Calculated properties

At the r²SCAN level, La2PdPt3Ga2 in P3m1 shows a B0 of 105 GPa.

According to r²SCAN, the W-Zn compound W₇Zn in Im3̄m has a B0 of 293 GPa.

According to LDA, Ca2MgO3 in P-3m1 has a B0 of 140 GPa.

According to r2SCAN+rVV10, C₁₂H₈O₃ in P1̄ has a B0 of 14 GPa.

According to r2SCAN+U, orthorhombic Gd₂TiO₅ has a B0 of 142 GPa.

According to r²SCAN, Ti₆CN in P3̄1c has a B0 of 159 GPa.

At the PBEsol level, the Ta-Ru-Ir-Cu compound TaRuIrCu in Pmmm shows a B0 of 281 GPa.

At the r²SCAN level, Hf2Pt9Al in P4/mmm shows a B0 of 248 GPa.

According to r²SCAN, the barium tantalum tungsten oxide Ba₄Ta₂WO₁₂ in R3m has a B0 of 121 GPa.

According to r²SCAN, CaOsSi2 in P21/m has a B0 of 123 GPa.

According to r2SCAN+U, the copper cobalt fluoride Cu₂CoF₆ in Cc has a B0 of 59 GPa.

At the r²SCAN level, the strontium bismuth vanadium oxide Sr₂BiV₃O₁₁ in P1̄ shows a B0 of 70 GPa.

At the r2SCAN+rVV10 level, the rubidium yttrium telluride RbY₅Te₁₄ in P2₁/m shows a B0 of 27 GPa.

According to PET-OMat-S (machine-learned potential), the Ag-Cu-Al compound AgCu₂Al₄ in R3̄m has a B0 of 81 GPa.

According to r²SCAN, CaLu2HfSe6 in C2 has a B0 of 47 GPa.

At the r²SCAN level, the scandium indium aluminum nitride Sc₄InAlN₂ in P6̄m2 shows a B0 of 111 GPa.

At the r²SCAN level, the Ti-V compound Ti₄V in P1̄ shows a B0 of 111 GPa.

According to r2SCAN+rVV10, the magnesium mercury chromium sulfide Mg₄Hg₁₁CrS₁₆ in I4̄2m has a B0 of 59 GPa.

At the r²SCAN level, the La-Mg-Al compound LaMg₉Al₃ in C2/m shows a B0 of 49 GPa.

At the r²SCAN level, zirconium cobalt hydride in Cmcm shows a B0 of 149 GPa.

At the r2SCAN+rVV10 level, C₁₀H₉ClN₂O in P1̄ shows a B0 of 13 GPa.

At the r²SCAN level, the yttrium rhodium silicide YRhSi₂ in R3̄m shows a B0 of 132 GPa.

According to r²SCAN, the Ba-Sr-Ca-Zn compound Ba₅Sr₃Ca₂Zn₂ in Imm2 has a B0 of 13 GPa.

At the r²SCAN level, SrCaYRuO6 in P21 shows a B0 of 150 GPa.

At the r²SCAN level, the V-Zn-Ga compound V₆ZnGa₂ in P1̄ shows a B0 of 120 GPa.

At the r²SCAN level, the Hf-Ni-Li compound HfNi₄Li in F4̄3m shows a B0 of 168 GPa.

According to r²SCAN, the lutetium hafnium nitride LuHf₂N in Cmmm has a B0 of 119 GPa.

At the r²SCAN level, barium germanate in P1̄ shows a B0 of 50 GPa.

According to HISS, the Mg-Sc-Pt-Au compound MgScPtAu in F4̄3m has a B0 of 118 GPa.

At the PET-OMat-S (machine-learned potential) level, CuAu-ordered CuGaS2 in P-4m2 shows a B0 of 77 GPa. Experiment gives CuGaS2 (gallite, I-42d) a bulk modulus of 96 GPa (isothermal, static compression).

According to r2SCAN+rVV10, the barium lanthanum indium selenide BaLa₂In₂Se₇ in Pbam has a B0 of 53 GPa.

At the PBEsol level, Sr4AuZn3 in Pmm2 shows a B0 of 30 GPa.